First-principles data

Crystal  Symmetry  Case  observed  Theory  Remark  Result
YPd4Zn8  I4/mmm  -  -  DFT (r2SCAN)  -  volume-normalized absorption cross section of a small nanosphere in water (400–700 nm) 26 μm²/μm³; volume-normalized absorption cross section of a small nanosphere in water (700–1350 nm) 3.3 μm²/μm³
K4Mo2O6S2·3H2O  C2/c  -  -  DFT (r2SCAN)  -  absolute value of eQV_zz/h at the sulfur nucleus 7.11 MHz; highest NQR transition frequency for S 3.58 MHz
BaIrCuGa  R3m  -  -  DFT (r2SCAN)  -  calculated E_gap 0.0 eV
Ba3NdRu2O9  P6_3/mmc  -  -  DFT (r2SCAN)  -  EFG tensor eigenvalue Vzz for Ru -9.94 ×10²¹ V/m²; electric field gradient asymmetry η at the ruthenium nucleus 0.08; absolute value of eQV_zz/h at the ruthenium nucleus 111 MHz; highest NQR transition frequency for Ru 33.1 MHz
Tl2NdSmS4  P2/m  -  -  hybrid DFT (HSE06)  4f levels left out  calculated minimum direct energy gap 2.25 eV; calculated Eg (with SOC) 2.12 eV; calculated lowest direct energy gap with spin–orbit effects 2.23 eV
Ca2AgSn8  P4/mmm  -  -  DFT (r2SCAN)  -  density of states at the Fermi level 0.46 per eV per atom
amorphous Si0.75Zr0.25O0.69N0.88  -  -  -  r²SCAN+rVV10  a learned potential made the glass; this method failed its lab check; its conductivities tend to be low  thermal conductivity (Allen-Feldman, 300 K) 0.920 W/(m·K); thermal diffusivity (300 K) 0.450 mm²/s
rock-salt PrP  -  -  -  hybrid DFT (HSE06)  -  undoped Seebeck coefficient at room temperature -3 μV K⁻¹; undoped Seebeck coefficient at 600 K -6 μV K⁻¹; undoped Seebeck coefficient at 900 K -8 μV K⁻¹
Ca3VN3  Cmcm  (001) surface plane, 10.0 Å thick film  -  HISS  doubtful: it includes the strain energy of another functional's geometry  E_surf 1.0 J m⁻²
CsAg2HfF8  C2/m  -  -  DFT (r2SCAN)  -  electron DOS mass mde 6.7 m₀; effective density of states for electrons at room temperature 4.4e+20 cm^-3; energy separation to the next conduction band of the same spin 3.31 eV; energy of the opposite-spin conduction band minimum above the CBM 3.27 eV; effective mass of holes 10 m₀; m*_DOS,h 5.4 m₀
Li2Pb3NpS6  C2/m  -  -  r²SCAN shifted to the HSE06 gap  -  long-wavelength refractive index 2.74; high-frequency dielectric constant 7.52; index of refraction at 589 nm 3.04; Δn (long-wavelength limit) 0.152; Δn(589 nm) 0.223; direct absorption onset at α = 1 μm⁻¹ 2.22 eV
C10H10ClCrNO3  P-1  -  -  r²SCAN+rVV10  -  energy above the convex hull 261 meV/atom; atomization energy per atom 4.94 eV per atom; mass per unit volume 1.69 g/cm^3
LaMgNi2  Pnma  -  -  DFT (r2SCAN)  -  spectral width of the indefinite-permittivity range 0.00 eV; mean interband ε″ (800–2500 nm) 41
Sr8Cr3N8  C2/m  -  -  DFT (r2SCAN)  -  avg. Bader charge (Sr) 1.41 e; avg. Bader charge (Cr) 0.67 e; avg. Bader charge (N) -1.66 e
P2WO8  P-3m1  2D sheet, 1L nanosheet  -  rVV10  -  cleaving energy 0.8 J m⁻²
α-Al(111) deposited on trigonal Ag2BaS2(0001)  -  -  -  r²SCAN+rVV10  this method failed a lab check: work of separation  interface separation energy 1.18 J m⁻²
orthorhombic Ni2Si(101) deposited on hexagonal NdGa2(0001)  -  -  -  r²SCAN+rVV10  -  interface separation energy 3.12 J m⁻²; d_min (film–substrate) 2.62 Å; ΔΦ (Ni2Si relative to NdGa2) 1.45 eV
Rh5BeGa4  P4/mmm  -  -  DFT (r2SCAN)  -  mean interband ε″ (800–2500 nm) 18
FeB-type HfSi  -  -  -  hybrid DFT (HSE06)  -  calculated E_gap 0.0 eV
NpO2  Fm-3m  (110) surface plane, 9.4 Å thick film  -  DFT (PBEsol)  doubtful  WF 2.9 eV
Ti2Zn2GaAl  P-6m2  -  -  DFT (r2SCAN)  -  absolute value of eQV_zz/h at the gallium nucleus 22.3 MHz; highest NQR transition frequency for Ga 11.2 MHz; EFG tensor eigenvalue Vzz for Al 2.10 ×10²¹ V/m²; electric field gradient asymmetry η at the aluminum nucleus 0.00; absolute value of eQV_zz/h at the aluminum nucleus 7.45 MHz; highest NQR transition frequency for Al 2.23 MHz
LiVO(PO4)·2H2O  Cmce  -  -  hybrid DFT (HSE06)  -  calculated E_gap 3.9 eV
CrFe4Rh  F-43m  -  -  DFT (r2SCAN)  -  K0 162 GPa
PtS  P42/mmc  -  band gap = 0.64 eV (thermal gap)  DFT (PBE)  -  calculated minimum direct energy gap 0.40 eV